Calculated properties

spinel cadmium chromium selenide, on the r2SCAN structure by PBEsol with its own U and V → spin moment of Cr 3.34 μB
L12 CrPt3 (No. 221) by B3LYP → spin moment of Cr 3.36 μB, spin moment of Pt 0.23 μB; vs experiment: ordered moment 2.22 μB (for Cr, 300 K, ordered alloy), ordered moment 0.27 μB (Cu3Au (L1_2) type, for Pt, 298 K, antiparallel to Cr moment, neutron diffraction)